At the r2SCAN+U level, the (011) face of Na2CoGeO4 (Pc) (terminated by half a plane of Na over O, from the bulk band edges) shows a surface ionization potential of 5.42 eV.